Simulation summary

Crystal; Symmetry; System; Method; Bulk modulus B0 [GPa]; lab value
Sr2RhCu2; Immm; -; DFT (r2SCAN); 55; -
ZnHfN2; I41/amd; -; PET-OMAD-S (machine-learned potential); 210; -
beta-Al2Ca3N4; -; -; DFT (r2SCAN); 121; -
C15 Cu2Mg; -; -; PET-MAD, Reuss's bound at 300 K, on a structure that the potential relaxed and DFT didn't; 85; bulk modulus = 87.99 GPa (298 K, adiabatic)
monoclinic HoMoO6Sr2; P2_1/c, #14; -; r2SCAN+U; 150; -
chalcopyrite copper gallium disulfide; -; -; r2SCAN+D3, under hydrostatic pressure; 90; bulk modulus = 94 GPa (chalcopyrite)
monoclinic ReSc17Zr18; C2, #5; -; DFT (PBEsol); 80; -
orthorhombic titanium aluminide (TiAl); Pmma, #51; -; DFT (PBEsol); 120; TiAl (γ, P4/mmm): bulk modulus = 111 GPa
orthorhombic AuBa2Zn3; Fmmm, #69; -; DFT (r2SCAN); 37; -
trigonal Ga2Ti7; P-3m1, #164; -; DFT (r2SCAN); 109; -
otavite (cadmium carbonate); R-3c, #167; -; r2SCAN+rVV10; 111; bulk modulus = 97 GPa
tetragonal SbSc2; I4/mmm, #139; -; DFT (r2SCAN); 72; -
trigonal Ba6Rh2Te; P-31m, #162; -; DFT (r2SCAN); 20; -
orthorhombic CrMg2Rh3; Cmmm, #65; -; DFT (r2SCAN); 147; -
trigonal BaCaCoF6; P-31c, #163; -; r2SCAN+U; 59; -
monoclinic CdK4Sn2Zn; Cm, #8; -; PET-OMAD-S (machine-learned potential); 14; -
cubic MnTi; Pm-3m, #221; -; DFT (r2SCAN); 92; -
monoclinic Ag2In2La3; C2/m, #12; -; DFT (r2SCAN); 52; -
tetragonal Nb5PdPt4; P4/mmm, #123; -; DFT (r2SCAN); 239; -
MoMn3B4; Pm; -; DFT (r2SCAN); 243; -
Sr2Pd4Ga3Sb; P-4m2; -; DFT (r2SCAN); 86; -
hexagonal IrNi6Rh; P-6m2, #187; -; DFT (r2SCAN); 238; -
Ti2P; I4/mmm; -; DFT (r2SCAN); 159; -
BaPd6In4; P-6m2; -; DFT (r2SCAN); 101; -
tetragonal Ge6Rh4Y; I-42m, #121; -; DFT (r2SCAN); 147; -
rhombohedral Al5GaN5P; R3, #146; -; DFT (PBEsol); 166; -
cubic Co7Cu; Fm-3m, #225; on the lattice of Pd7Cu; SevenNet-0 (machine-learned potential); 33; -
tetragonal O6TiZr2; P4_2/mnm, #136; -; DFT (r2SCAN); 220; -
orthorhombic BrGeP; Pnma, #62; -; DFT (r2SCAN); 18; -
monoclinic MoO7Te2; P2_1/c, #14; -; DFT (r2SCAN); 29; -
α-silicon nitride; P31c, #159; -; DFT (r2SCAN); 240; bulk modulus = 248 GPa (α, polycrystal)
rhombohedral Cl6MgW; R-3, #148; -; DFT (PBEsol); 29; -